Computed values

Q: What does r2SCAN meta-GGA give for a (11-20)-oriented surface of Ga<sub>3</sub>Ni<sub>4</sub>Ge (R3) (non-spin-polarized)?
A: The surface energy is 1.5 J/m2.

Q: What does r2SCAN+D4 give for a (0001)-oriented surface of telluronevskite (Bi<sub>3</sub>TeSe<sub>2</sub>) (P-3m1)?
A: The surface energy is 0.1 J/m2.

Task: estimate the DFT (PBEsol) result for a (010)-oriented surface of InSrClBr<sub>2</sub> (P2<sub>1</sub>/m) (14.1 Å thick).
Answer: surface energy 0.2 J/m2

Q: What does r2SCAN meta-GGA give for the (100) surface of LiNb2O5 (Cmcm)?
A: The surface energy is 0.8 J/m2.

Task: estimate the r2SCAN meta-GGA result for a (120)-oriented surface of AlSmO<sub>3</sub> perovskite.
Answer: surface energy 1.8 J/m2

Q: What does r2SCAN meta-GGA give for a (112)-oriented surface of Sn<sub>8</sub>Mn<sub>16</sub>Nb<sub>7</sub>Ta (I4mm)?
A: The surface energy is 1.4 J/m2.

Task: estimate the r2SCAN meta-GGA result for a (100)-oriented surface of MgB<sub>2</sub>C<sub>2</sub> (Pnnm) (remark: may be polar).
Answer: surface energy 1.8 J/m2

Q: What does r2SCAN meta-GGA give for the (0001) surface of Ni3C (R-3c) (ending in half a plane of C over 3 Ni)?
A: The surface energy is 2.4 J/m2.

Q: What does DFT (PBEsol) give for a (010)-oriented surface of Pt<sub>3</sub>NiCs<sub>2</sub>Ge<sub>4</sub> (C222) (non-spin-polarized)?
A: The surface energy is 0.3 J/m2.

Q: What does r2SCAN meta-GGA give for a (100)-oriented surface of Rh<sub>11</sub>Gd<sub>5</sub> (F-43m)?
A: The surface energy is 1.8 J/m2.

Q: What does r2SCAN meta-GGA give for the (102) surface of Ni14GaAs (P4/mmm)?
A: The surface energy is 2.0 J/m2.

Task: estimate the DFT (PBEsol) result for a (11-26)-oriented surface of Zr<sub>3</sub>N<sub>2</sub> (R-3c).
Answer: surface energy 2.3 J/m2

Q: What does r2SCAN meta-GGA give for a (010)-oriented surface of YBaF<sub>5</sub> (C2/c) (top layer 2 F, then Ba)?
A: The surface energy is 0.5 J/m2.

Q: What does r2SCAN meta-GGA give for a (001)-oriented surface of Ga<sub>2</sub>Ta (Cmcm) (top layer half a plane of Ga2Ta, then Ga2Ta)?
A: The surface energy is 1.9 J/m2.

Q: What does r2SCAN+rVV10 give for the (10-10) surface of alpha-Si3N4 (P31c)?
A: The surface energy is 3.2 J/m2.
Measurements on Si3N4 (phase not stated) find a mean surface energy of 1.8 J/m² (clean powder).

Q: What does r2SCAN meta-GGA give for a (110)-oriented surface of Pd<sub>2</sub>V (Immm)?
A: The surface energy is 1.8 J/m2.

Task: estimate the r2SCAN meta-GGA result for a (331)-oriented surface of In<sub>8</sub>PbO<sub>8</sub> (Fm-3m).
Answer: surface energy 0.4 J/m2

Task: estimate the MACE-MPA-0 (machine-learned potential) result for the (101) surface of Y5Ru4Ni (P4/mmm) (13.2 Å film).
Answer: surface energy 1.6 J/m2

Task: estimate the r2SCAN meta-GGA result for a (110)-oriented surface of CaTe (F-43m).
Answer: surface energy 0.4 J/m2

Q: What does r2SCAN meta-GGA give for a (001)-oriented surface of CdCu<sub>2</sub>GeO<sub>4</sub> (C2/c)?
A: The surface energy is 0.6 J/m2.

Task: estimate the r2SCAN+rVV10 result for a (10-17)-oriented surface of InAsTe<sub>3</sub> (R3m).
Answer: surface energy 0.3 J/m2